Calculated properties

Task: estimate the PET-OMat-S (machine-learned potential) result for LiYS2 [I-42d].
Answer: bulk modulus 32 GPa

Q: What does r2SCAN meta-GGA give for titanium tin selenide (TiSnSe2) [P63/mmc]?
A: The electrons per atom (filled shells, Ti 3d) is 2.8, the band centre from the Fermi level (filled shells, Ti 3d) is -2.36 eV, the electrons per atom (filled shells, Sn 5s) is 1.8, the band centre from the Fermi level (filled shells, Sn 5s) is -6.52 eV, the electrons per atom (filled shells, Sn 5p) is 2.1 and the electrons per atom (filled shells, Se 4p) is 4.5.

Q: What does r2SCAN meta-GGA give for La8Ir5Pd intermetallic [I-4]?
A: The states at Fermi level with spin-orbit coupling is 0.50 per eV per atom.

Task: estimate the vdW-DF-cx result for zirconium orthogermanate (ZrGeO4) [Cmmm].
Answer: hole mass (harmonic mean over directions) 1.682 m_e, shear modulus (Hill average) 97.86 GPa, Young's modulus (Hill average) 252.8 GPa, Poisson's ratio (Hill average) 0.291 and longitudinal speed of sound in a polycrystal 7.744 km/s

Task: estimate the r2SCAN meta-GGA result for yttrium rhodium tin boride (Y3Rh9Sn3B2) [P-62m].
Answer: quadrupole coupling size (B) 0.532 MHz and highest NQR line (B) 0.266 MHz

Task: estimate the SCAN+rVV10 result for yttrium iron carbide (YFe2C6) [P-31m] (remark: doubtful: the cell's symmetry or starting geometry may have kept it from a lower structure).
Answer: density of states within about 0.2 eV of the Fermi level 0.433 states/eV per atom

Q: What does HSE06 hybrid DFT give for bismuth metaphosphate (BiP3O9) [P21/c]?
A: The electronic permittivity is 2.92, the refractive index is 1.71, the birefringence is 0.033, the reflectance below the gap is 0.069 and the electronic polarisability is 16.0 Å³ per formula unit.

Task: estimate the r2SCAN meta-GGA result for SrMgCu2Ga2 intermetallic [P-3m1] (lattice parameters set to SrMgAu2Ga2 values).
Answer: mean distance to the nearest neighbour 2.768 Å and mean distance from the Cu site to its 7 nearest neighbours 2.691 Å

Task: estimate the PBEsol+DMFT result for hexagonal molybdenum monophosphide (+1% equibiaxial strain in (0001)).
Answer: largest lasting moment of a d shell in the paramagnet 0.025 μB, largest instantaneous moment of a d shell 1.720 μB and mass enhancement of the quasiparticles 1.093

Q: What does N12-SX give for cristobalite-type AlPO4 [I-4] (+2.25% uniaxial strain along [100], other dimensions held)?
A: The computed smallest direct gap is 7.599 eV, the energy relative to the unstrained cell is 1.591 meV/atom and the uniaxial stress, positive in tension is 1.859 GPa.

Q: What does r2SCAN meta-GGA give for zirconium cobalt germanide (ZrCoGe2) [P4/nmm]?
A: The net magnetic moment is 0.00 μB per atom.

Task: estimate the r2SCAN meta-GGA result for strontium indium germanide (SrInGe) [C2/m].
Answer: mean Bader charge (Sr) 1.35 e, mean Bader charge (In) -0.14 e and mean Bader charge (Ge) -1.21 e

Task: estimate the HSE06+D3 result for ordered AgIn0.5Ga0.5Po2 [I-4].
Answer: formation energy -0.09 eV per atom

Task: estimate the HSE06+D3 result for zinc-blende cadmium(II) selenide [F-43m].
Answer: computed band gap 1.58 eV
In experiments on it, the band gap is 1.7 eV (zincblende, 300 K).

Q: What does r2SCAN meta-GGA give for ordered IrCoSi0.5Ge0.5 [P4/nmm] ((2+2) SL) (remark: doubtful: the cells may be in different spin or electronic states, so their differences needn't come from the stated change)?
A: The density of states within about 0.4 eV of the Fermi level is 0.626 states/eV per atom.

Q: What does r2SCAN meta-GGA give for AuSb2P [Cm]?
A: The formation energy is 0.03 eV per atom.